DFT results

PBEsol gives MgTiO3 (I4/m) a hole effective mass (harmonic mean over directions) of 3.407 mₑ.
r²SCAN+rVV10 predicts that a Li(110) [Im$\bar{3}$m]/BiTi$_8$O$_7$(010) [Cmmm] stack has a work of separation of 1.51 J m⁻², a shortest interatomic distance across the interface of 1.84 Å and a contact potential difference (CPD) of -0.978 eV.
HSE06 gives Cs2InGaTeS3 (C2/c) a computed minimum direct band gap of 3.17 eV.
r2SCAN gives orthorhombic SrPdCu (Imma) an EFG tensor eigenvalue V$_{zz}$ for Sr of -0.37 ×10²¹ V/m², a Sr quadrupolar asymmetry parameter η$_Q$ of 0.27, a size of the Sr NMR quadrupolar coupling C$_Q$ of 2.72 MHz, a highest Sr NQR frequency of 0.450 MHz, an EFG tensor eigenvalue V$_{zz}$ for Pd of -12.5 ×10²¹ V/m² and a Pd quadrupolar asymmetry parameter η$_Q$ of 0.28.
r2SCAN predicts that tetragonal SrIn$_3$Ga (I4mm) has a colour parameter L* of 83, an a* of -1, a b* (CIELAB color) of -3 and a C* of 4.
r2SCAN gives monoclinic LaAg$_2$O$_4$ (C2/c) a number of electrons in occupied 4d states per Ag atom of 9.2, an occupied Ag 4d band center relative to the valence band maximum of -4.40 eV, a number of electrons in occupied 5d states per La atom of 1.1, an occupied La 5d band center relative to the valence band maximum of -3.48 eV, a number of electrons in occupied 4f states per La atom of 0.2 and an occupied La 4f band center relative to the valence band maximum of -2.45 eV.
r²SCAN + SOC predicts that negative charge carriers (e⁻) in rhombohedral Cu$_3$NbTe$_3$Se (R3m) (remark: The undoped crystal's own electrons and holes change the coefficient by 10 μV/K or more up to 10¹⁸ per cm³ at 900 K, and the second set's often at heavier doping and lower temperature too. Those values hang on the gap, and on giving electrons and holes the same relaxation time. r2SCAN usually makes a gap too narrow. HSE06 gives these bands a gap of 1.40 eV) has a Seebeck coefficient S at room temperature and doping concentration 1e+18 cm⁻³ of -602 μV/K, a Seebeck coefficient S at room temperature and doping concentration 1e+19 cm⁻³ of -405 μV/K, a Seebeck coefficient S at room temperature and doping concentration 1e+20 cm⁻³ of -214 μV/K and a Seebeck coefficient S at room temperature and doping concentration 1e+21 cm⁻³ of -67 μV/K.
PET-OMat-S (machine-learned potential) predicts that rhombohedral Pb$_3$CdSnS$_5$ (R3m) has a lowest optical phonon frequency at Γ (imaginary shown as negative) of 31.19 cm-1.
r²SCAN+U predicts that monoclinic PbCoPaO$_5$ (C2/c) has a spacing between the uppermost valence band and the next one of like spin of 0.27 eV.
r2SCAN gives trigonal La$_6$NiGe$_2$S$_{14}$ (P3) a B/G of 1.95, a compressional wave velocity of 4.84 km/s, a transverse wave speed c$_T$ of 2.67 km/s, an average elastic wave velocity v$_m$ of 2.98 km/s, a Debye characteristic temperature of 309 K and a κ$_L$,min of 0.69 W m⁻¹ K⁻¹.
r2SCAN predicts that tetragonal ScPd$_4$Au$_4$ (I4/mmm) has a DOS at E$_F$ with SOC of 0.34 per eV per atom.
r2SCAN predicts that monoclinic Ti$_2$MoCr (P2$_1$/m) has a total magnetic moment per atom of 0.00 μB/atom.
r²SCAN+U predicts that trigonal MnScInF$_6$ (P312) has a specific heat c$_v$ at 298 K of 0.600 J/g·K.
r²SCAN with HSE06 band edges gives a Ga vacancy (VGa) in monoclinic La$_2$GaN$_3$ (C2/c) (remark: further charges may be stable) a zero-phonon line for electron capture in charge state +3 of 1.37 eV, a relaxation energy for electron capture in charge state +3 of 0.59 eV, an emission peak energy for radiative electron capture in charge state +3 of 0.77 eV and a PL FWHM (300 K, electron capture, initial charge +3) of 0.50 eV.
HSE06 predicts that rhombohedral YNb$_3$O$_6$ (R32) has an average volume per atom of 12.6 Å^3/atom.
r2SCAN predicts that orthorhombic Ni$_{14}$RhPt (Amm2) has a N(E$_F$) of 1.07 per eV per atom.